Formula  Symmetry  Method  RPA average voltage vs. Li down to 0.05 V [V]
TiWP2  Imm2  the RPA on a reaction (on r²SCAN's orbitals)  0.66